r2SCAN+rVV10 run on monoclinic AgP2Se6 [No. 15] finished: mean Bader basin volume (Ag) = 21.6 Å³, mean Bader basin volume (P) = 15.3 Å³, mean Bader basin volume (Se) = 29.4 Å³
DFT-r2SCAN run on rhombohedral GeNb3O24P6 [No. 146] finished: mean Bader basin volume (Ge) = 5.7 Å³, mean Bader basin volume (Nb) = 9.3 Å³, mean Bader basin volume (P) = 2.7 Å³, mean Bader basin volume (O) = 16.1 Å³
DFT-r2SCAN run on tetragonal tantalum nickel phosphide (Ta5Ni4P4) [No. 87] finished: mean Bader basin volume (Ta) = 13.7 Å³, mean Bader basin volume (Ni) = 10.8 Å³, mean Bader basin volume (P) = 14.9 Å³
DFT-r2SCAN run on rhombohedral titanium tin carbide (Ti5Sn2C3) [No. 166] finished: mean Bader basin volume (Ti) = 9.4 Å³, mean Bader basin volume (Sn) = 25.7 Å³, mean Bader basin volume (C) = 13.5 Å³
DFT-r2SCAN run on Mg5InGa [C2/c] finished: mean Bader basin volume (Mg) = 10.2 Å³, mean Bader basin volume (In) = 53.4 Å³, mean Bader basin volume (Ga) = 49.1 Å³
DFT-r2SCAN run on orthorhombic BBe2HO4 [No. 61] finished: mean Bader basin volume (Be) = 1.4 Å³, mean Bader basin volume (H) = 1.9 Å³, mean Bader basin volume (B) = 1.6 Å³, mean Bader basin volume (O) = 14.8 Å³
DFT-r2SCAN run on Rh2CuIn [Fm-3m] finished: mean Bader basin volume (Rh) = 16.7 Å³, mean Bader basin volume (Cu) = 11.4 Å³, mean Bader basin volume (In) = 13.8 Å³
r2SCAN+rVV10 run on Rb4YbI6 [R-3c] finished: mean Bader basin volume (Rb) = 30.0 Å³, mean Bader basin volume (Yb) = 18.0 Å³, mean Bader basin volume (I) = 55.8 Å³
r2SCAN+U+rVV10 run on monoclinic magnesium vanadium iodide (MgV2I6) [No. 12] finished: mean Bader basin volume (Mg) = 6.4 Å³, mean Bader basin volume (V) = 13.4 Å³, mean Bader basin volume (I) = 44.3 Å³
DFT-r2SCAN run on tetragonal intermetallic CaScCu2 [No. 123] finished: mean Bader basin volume (Ca) = 15.0 Å³, mean Bader basin volume (Sc) = 11.7 Å³, mean Bader basin volume (Cu) = 25.5 Å³
DFT-r2SCAN run on tetragonal copper sulfide (Cu3S2) [No. 113] finished: mean Bader basin volume (Cu) = 12.1 Å³, mean Bader basin volume (S) = 20.2 Å³
r2SCAN+rVV10 run on monoclinic thallium strontium iodide (Tl2Sr3I8) [No. 12] finished: mean Bader basin volume (Tl) = 34.7 Å³, mean Bader basin volume (Sr) = 20.4 Å³, mean Bader basin volume (I) = 56.2 Å³